Calculated properties

Ca4HfAs4 (C2/m) was studied in r²SCAN, where its formation enthalpy equals -1.26 eV atom⁻¹.

As measured, Li2MoO4 (R-3) has a formation enthalpy of -1521 kJ/mol, or -2.252 eV/atom (hexagonal). Li2MoO4 (R-3) was studied in DFT-LDA, where its formation enthalpy equals -2.39 eV atom⁻¹.

Ba3Al2SnSi (Imm2) was studied in r²SCAN, where its lightness (L*) equals 70, its CIELAB a* equals 0.00, its CIELAB b* equals -3 and its CIELAB chroma C* equals 3.

Within HSE06+D3, orthorhombic Mo₃Po₂S₄ (Cmcm) is found to have a formation enthalpy of -0.66 eV atom⁻¹.